Calculated properties

crystal & space group & system & theory & remark & result \\
\hline
tetragonal Y5Rh4Pd & P4/mmm & - & DFT-r2SCAN & - & hyperbolic bandwidth 0.00 eV; average interband contribution to Im(ε) in the 800–2500 nm range 32 \\
cubic Ga4P3N & Pm-3m & - & DFT-r2SCAN & - & E_f 0.21 eV/atom \\
tetragonal HfNbIn2 & P4/mmm & - & DFT-r2SCAN & - & partial DOS of Hf 5d states at EF per eV and Hf atom 0.59; partial DOS of Nb 4d states at EF per eV and Nb atom 0.83; partial DOS of In 5s states at EF per eV and In atom 0.009; partial DOS of In 5p states at EF per eV and In atom 0.12 \\
NiSn2 & Fm-3m & - & HISS & - & shear modulus (VRH average) 40.19 GPa; E_VRH 106.5 GPa; elastic tensor component C11 168.2 GPa; elastic tensor component C12 67.92 GPa; elastic tensor component C44 34.65 GPa; ν (Hill average) 0.325 \\
tetragonal LaZn4 & I4/mmm & - & DFT-r2SCAN & - & per-atom electron population of the occupied La(5d) states 2.9; occupied La 5d band center relative to the Fermi level -1.80 eV; per-atom electron population of the occupied La(4f) states 0.2; occupied La 4f band center relative to the Fermi level -1.35 eV; per-atom electron population of the occupied Zn(3d) states 10; occupied Zn 3d band center relative to the Fermi level -7.25 eV \\
monoclinic BaPt2Sn2 & C2/m & - & DFT-r2SCAN & - & ε1 at 633 nm -5.3; ε2 at 633 nm 15 \\
trigonal AgScP2Se6 & P-31c & point defect V_Ag, optimal growth conditions for forming the defect & r2SCAN+rVV10 with HSE06 band edges & From another starting structure this defect rearranged the whole cell, so a lower form exists, its energies are upper limits, and its levels may be wrong & formation energy at the VBM for charge state 0 0.41 eV; formation energy at the VBM for charge state -1 0.54 eV \\
monoclinic Rb2AgAs3Se6 & P21/c & point defect Sr_Ag, optimal growth conditions for forming the defect & r2SCAN+rVV10 with HSE06 band edges & further charges may be stable & formation energy at the VBM for charge state +1 0.48 eV; formation energy at the VBM for charge state 0 1.81 eV; formation energy at the VBM for charge state -1 3.12 eV \\
Y2CoTi2N5 & Immm & - & DFT-r2SCAN & - & max. atomic moment 0.46 μB; magnetization 0.00 T; modulus of the electron spin polarization P(EF) 0.00 %; energy of the lowest non-ferromagnetic order relative to the ferromagnetic state -13.6 meV per magnetic atom \\
hexagonal K2Mn3V2O8(CO3) & P63/m & 300 K & r2SCAN+U & - & κph ∥ a 2.3 W/m-K; κL along b 2.3 W/m-K; c-axis lattice thermal conductivity 2.4 W/m-K \\
tetragonal Zr4AuIn3 & P4/mmm & - & DFT-r2SCAN & - & bulk elastic modulus 110 GPa \\
monoclinic ZnSeO3·H2O & P21/c & - & r2SCAN+rVV10 & - & electric field gradient Vzz at Zn -1.31 ×10²¹ V/m²; EFG asymmetry parameter η at the Zn site 0.32; magnitude of e²qQ/h at the Zn site 3.87 MHz; frequency of the uppermost Zn NQR line 1.14 MHz; electric field gradient Vzz at Se -36.2 ×10²¹ V/m²; EFG asymmetry parameter η at the Se site 0.06 \\